DFT results

According to MACE-MPA-0 (machine-learned potential), monoclinic AuCuCd4Sn4 [C2] has a unit-cell volume (Z = 2) of 484.7 Å³.

At the SevenNet-0 (machine-learned potential) level, tetragonal RuCuAl [P4/nmm] shows a unit-cell volume of 79.09 Å³ and a number of atoms in the cell of 6.

According to GGA-PBEsol, tetragonal LaYV2O8 [I-4m2] has a unit-cell volume (Z = 2) of 336.7 Å³ and a volume per atom of 14.03 Å³.

According to HISS, tetragonal TiIrRhSn [I-4m2] has a unit-cell volume (8 atoms) of 122.1 Å³.

At the MACE-MPA-0 (machine-learned potential) level, monoclinic CrMoN2 [Cm] shows a unit-cell volume (32 atoms) of 294.2 Å³ and a volume per atom of 9.193 Å³.

According to SevenNet-l3i5 (machine-learned potential), monoclinic ordered Ga0.5Al0.5As [Cm] has a unit-cell volume (24 atoms) of 570.8 Å³.

According to BLYP, monoclinic KOH [P2_1/c] has a unit-cell volume of 186.0 Å³ and a number of formula units Z of 4.

At the r²SCAN level, rhombohedral Ba2Ni2Rh [R-3m] shows a unit-cell volume (hexagonal axes) of 440.9 Å³ and a number of formula units Z of 3.

According to r²SCAN+rVV10, InGaBr3 [P21/c] has a unit-cell volume of 646.8 Å³ and a number of formula units Z of 4.

According to r²SCAN, trigonal GdAl2Ge2 [P-3m1] has a unit-cell volume (5 atoms) of 104.9 Å³.

At the r²SCAN+U level, cubic perovskite BaCoO3 shows a unit-cell volume (5 atoms) of 61.30 Å³.

According to r²SCAN, orthorhombic K2Mn3S4 [Ibam] has a unit-cell volume (36 atoms) of 842.8 Å³.

At the rSCAN level, tetragonal In2AlSb3 [I-4m2] shows a unit-cell volume (Z = 2) of 398.6 Å³.

At the PET-OMAD-S (machine-learned potential) level, ZrScSb [P4/nmm] shows a unit-cell volume of 131.0 Å³ and a number of formula units Z of 2.

At the MACE-MPA-0 (machine-learned potential) level, tetragonal FeNi2HgN [P4/mmm] shows a unit-cell volume of 59.29 Å³ and a number of atoms in the cell of 5.

At the r²SCAN level, ErSc(BO3)2 [R-3] shows a unit-cell volume (hexagonal axes) of 321.9 Å³ and a number of formula units Z of 3.

At the GGA-PBE level, half-Heusler HfPtGe [F-43m] shows a unit-cell volume of 235.0 Å³ and a number of formula units Z of 4.

According to r²SCAN, monoclinic Li4NiFe3O8 [C2/m] has a unit-cell volume (Z = 2) of 283.5 Å³.

According to rSCAN, rhombohedral HgGaSbTe [R3m] has a unit-cell volume (hexagonal axes, 12 atoms) of 384.5 Å³ and a volume per atom of 32.04 Å³.

According to PBE+U, Ni2V2Ta2O9 [P-3c1] has a unit-cell volume of 341.1 Å³ and a number of formula units Z of 2.

At the vdW-DF3-opt2 level, monoclinic Cd2Si2PAs3 [C2] shows a unit-cell volume of 377.5 Å³, a number of formula units Z of 2 and a volume per atom of 23.59 Å³.

At the optB88-vdW level, orthorhombic Hf2ZrTaW4Si4 [Amm2] shows a unit-cell volume (24 atoms) of 390.4 Å³.

At the GGA-PBEsol level, Ba3ZrSn2O9 [P4/mmm] shows a unit-cell volume of 213.6 Å³ and a number of atoms in the cell of 15.

According to r²SCAN, cubic Y4AgIn3 [Im-3m] has a unit-cell volume of 416.5 Å³, a number of formula units Z of 2 and a volume per atom of 26.03 Å³.

According to r²SCAN, Ba3OsRu2Rh3P6 [F222] has a unit-cell volume (Z = 4) of 1199 Å³.

According to GGA-PBEsol, Hf3CuZn2 [P4/mmm] has a unit-cell volume of 101.8 Å³ and a number of formula units Z of 1.

At the PET-OMAD-S (machine-learned potential) level, NbAg [Pmma] shows a unit-cell volume (4 atoms) of 68.09 Å³.

At the r²SCAN+SOC level, monoclinic Ti2NbGeSi5 [C2] shows a unit-cell volume of 260.4 Å³ and a number of atoms in the cell of 18.

At the r²SCAN level, AlB2-type TaB2 shows a unit-cell volume (Z = 1) of 27.33 Å³ and a volume per atom of 9.110 Å³.

At the SCAN level, cubic ScCd3C [Pm-3m] shows a unit-cell volume (Z = 1) of 98.20 Å³.

According to MACE-MPA-0 (machine-learned potential), monoclinic Au5Ag [C2/m] has a unit-cell volume of 216.4 Å³, a number of formula units Z of 2 and a volume per atom of 18.04 Å³.

At the SevenNet-l3i5 (machine-learned potential) level, delafossite AgScO2 [R-3m] shows a unit-cell volume (hexagonal axes, Z = 3) of 170.6 Å³.